Simulation summary

Mo2Rh9Ir in P-1, triclinic / r2SCAN meta-GGA / field gradient Vzz (Mo): 1.80 ×10²¹ V/m² / field gradient's asymmetry (Mo): 0.71 / quadrupole coupling size (Mo): 0.957 MHz / highest NQR line (Mo): 0.266 MHz
Pd2RhS4 in Imma, orthorhombic / r2SCAN meta-GGA / states at the Fermi level per eV per atom of its element (Pd 4d): 0.55 / states at the Fermi level per eV per atom of its element (Rh 4d): 0.57 / states at the Fermi level per eV per atom of its element (S 3p): 0.52
Y2C2F in C2/c, monoclinic / r2SCAN meta-GGA / absorption of a small sphere in water (400 to 700 nm): 22 μm²/μm³ / absorption of a small sphere in water (700 to 1350 nm): 9.9 μm²/μm³
Ba2CrH6 in Fm-3m, cubic / r2SCAN meta-GGA / wavelength (dip in reflectance): 650 nm / reflectance (dip in reflectance): 3 %
CuAuF4 in P-1, triclinic / r2SCAN meta-GGA / rms displacement at 298 K (Cu, a): 0.121 Å / rms displacement at 298 K (Cu, b): 0.126 Å / rms displacement at 298 K (Cu, c): 0.099 Å / rms displacement at 298 K (Au, a): 0.113 Å / rms displacement at 298 K (Au, b): 0.125 Å / rms displacement at 298 K (Au, c): 0.095 Å
Na2HPO4 in P21/c, monoclinic / r2SCAN meta-GGA / vibrational free energy (50 K): 106 meV/atom / vibrational free energy (100 K): 104 meV/atom / vibrational free energy (200 K): 95 meV/atom / vibrational free energy (298 K): 79 meV/atom / vibrational free energy (600 K): 1 meV/atom / vibrational free energy (1000 K): -153 meV/atom
CrHfN2 in I41/amd, tetragonal / r2SCAN meta-GGA / states at the Fermi level per eV per atom of its element (Cr 3d): 0.69 / states at the Fermi level per eV per atom of its element (Hf 5d): 0.27 / states at the Fermi level per eV per atom of its element (N 2p): 0.079
melt-quenched amorphous Al0.52B0.35P0.13O1.63 / r2SCAN+rVV10 (remark: a learned potential made the glass) / density: 2.505 g/cm³ / Young's modulus: 79.264 GPa / mean coordination of the cations: 3.912 / mean bond length: 1.645 Å / formation energy: -2.843 eV/atom
BaCO3 in Pmmn, orthorhombic / HSE06+BSE / binding energy of the lowest direct exciton: 2.101 eV / energy of the lowest bright exciton: 5.770 eV / refractive index at 589 nm with excitons: 1.847; vs lab value: BaCO3 (aragonite type, Pnma): refractive index 1.62 (average over the principal directions)
K3NaAg2As2 in Pm, monoclinic / r2SCAN+rVV10 / electron mass (along b): 0.18 m_e / electron mass (at 5° from the normal to the ab plane): 0.55 m_e / electron mass (at 5° from a): 0.61 m_e
Au3In20NbSe32 in Cm, monoclinic / r2SCAN+rVV10 (remark: the magnetic order is undecided) / net magnetic moment: 0.00 μB/atom
Ba2Au4ZnGe3 in P-4m2, tetragonal, neutral antisite Zn on the Au sublattice (Zn_Au) (site 2 of 3), 30-atom supercell / r2SCAN meta-GGA / mean outward shift of the defect site's first shell of neighbours: -0.016 Å / largest shift of a host atom: 0.054 Å